We ran PBEsol, quasi-harmonic to first order, at constant pressure on rhombohedral B2BaO6Pb [R-3] and found that its constant-pressure heat capacity at 300 K calculated with PBEsol is 170 J/(mol K). We ran PBEsol, quasi-harmonic to first order, at constant pressure, with the electrons' part, if any on orthorhombic B4CrGd [Cmmm] and found that its constant-pressure heat capacity at 300 K calculated with PBEsol is 97.2 J/(mol K). When monoclinic Cd4Tm2Zn3 [C2/m] is calculated with PBEsol, quasi-harmonic to first order, at constant pressure, with the electrons' part, if any, the constant-pressure heat capacity at 300 K calculated with PBEsol is 227.7 J/(mol K). We ran PBEsol, quasi-harmonic to first order, at constant pressure on cubic CdRh [Pm-3m] and found that its constant-pressure heat capacity at 300 K calculated with PBEsol is 50.2 J/(mol K). When NaCl-type AsHo is calculated with PBEsol, quasi-harmonic to first order, at constant pressure, with the electrons' part, if any, the constant-pressure heat capacity at 300 K calculated with PBEsol is 48.8 J/(mol K). When Lu2CdSnO6 [R3] is calculated with PBEsol, quasi-harmonic to first order, at constant pressure, with the electrons' part, if any, the constant-pressure heat capacity at 300 K calculated with PBEsol is 205 J/(mol K). We ran PBEsol, quasi-harmonic to first order, at constant pressure, with the electrons' part, if any on MgV2CN2 [P-3m1] and found that its constant-pressure heat capacity at 300 K calculated with PBEsol is 109.8 J/(mol K). We ran PBEsol, quasi-harmonic to first order, at constant pressure on zinc-blende CdSe and found that its constant-pressure heat capacity at 300 K calculated with PBEsol is 48.2 J/(mol K). As measured, CdSe (P63mc) has a heat capacity of 48.2 J/(mol K). We ran PBEsol, quasi-harmonic to first order, at constant pressure on zinc-blende Ge0.5Si0.5 [F-43m] and found that its constant-pressure heat capacity at 300 K calculated with PBEsol is 21.6 J/(mol K). We ran PBEsol, quasi-harmonic to first order, at constant pressure, with the electrons' part, if any on rhombohedral Ca3Gd2N10Nb5 [R-3m] and found that its constant-pressure heat capacity at 300 K calculated with PBEsol is 406 J/(mol K). We ran PBEsol, quasi-harmonic to first order, at constant pressure on CSnZr2 MAX phase and found that its constant-pressure heat capacity at 300 K calculated with PBEsol is 86.8 J/(mol K). We ran PBEsol, quasi-harmonic to first order, at constant pressure, with the electrons' part, if any on Hf3ZrHg5 [I4mm] and found that its constant-pressure heat capacity at 300 K calculated with PBEsol is 230.4 J/(mol K). We ran PBEsol, quasi-harmonic to first order, at constant pressure on monoclinic S3Y2 [C2/m] and found that its constant-pressure heat capacity at 300 K calculated with PBEsol is 116.0 J/(mol K). We ran PBEsol, quasi-harmonic to first order, at constant pressure, with the electrons' part, if any on tetragonal RuSi3Y [I4mm] and found that its constant-pressure heat capacity at 300 K calculated with PBEsol is 113.5 J/(mol K). We ran PBEsol, quasi-harmonic to first order, at constant pressure, with the electrons' part, if any on Mg2Ni3Si Laves phase and found that its constant-pressure heat capacity at 300 K calculated with PBEsol is 138.6 J/(mol K). When hexagonal ordered Ba0.75Sr0.25 [P6_3/mmc] is calculated with PBEsol, quasi-harmonic to first order, at constant pressure, with the electrons' part, if any, the constant-pressure heat capacity at 300 K calculated with PBEsol is 26.3 J/(mol K). When ScZr [Fd-3m] is calculated with PBEsol, quasi-harmonic to first order, at constant pressure, the constant-pressure heat capacity at 300 K calculated with PBEsol is 50.8 J/(mol K). When tetragonal Ag4Cd2Sr [I4/mmm] is calculated with PBEsol, quasi-harmonic to first order, at constant pressure, with the electrons' part, if any, the constant-pressure heat capacity at 300 K calculated with PBEsol is 179.9 J/(mol K). We ran PBEsol, quasi-harmonic to first order, at constant pressure on tetragonal NbO6Sr2Ti [I4/m] and found that its constant-pressure heat capacity at 300 K calculated with PBEsol is 207 J/(mol K). When inverse perovskite Ba3PbO [Pm-3m] is calculated with PBEsol, quasi-harmonic to first order, at constant pressure, the constant-pressure heat capacity at 300 K calculated with PBEsol is 125.0 J/(mol K). We ran PBEsol, quasi-harmonic to first order, at constant pressure on rock-salt FLi and found that its constant-pressure heat capacity at 300 K calculated with PBEsol is 43.8 J/(mol K). As measured, it has a heat capacity of 41.8 J/(mol K) (300 K). We ran PBEsol, quasi-harmonic to first order, at constant pressure, with the electrons' part, if any on tetragonal BePdPt [P4/mmm] and found that its constant-pressure heat capacity at 300 K calculated with PBEsol is 68.4 J/(mol K). When tetragonal BaBr4Zn [P-42_1c] is calculated with PBEsol, quasi-harmonic to first order, at constant pressure, the constant-pressure heat capacity at 300 K calculated with PBEsol is 149.4 J/(mol K). When hexagonal Lu5NiPb3 [P6_3/mcm] is calculated with PBEsol, quasi-harmonic to first order, at constant pressure, with the electrons' part, if any, the constant-pressure heat capacity at 300 K calculated with PBEsol is 228.6 J/(mol K).